Calculated properties

Compound & Symmetry & Functional & Remark & Conduction-band effective mass [m0] \\
\hline
As$_{6}$Ca$_{5}$Ga$_{2}$ & Pbam, orthorhombic & DFT (r2SCAN) & - & 0.32 \\
Ba$_{2}$GaO$_{6}$Ru & Fm$\bar{3}$m, cubic & v2-sregTM & not the ground state & 1.06 \\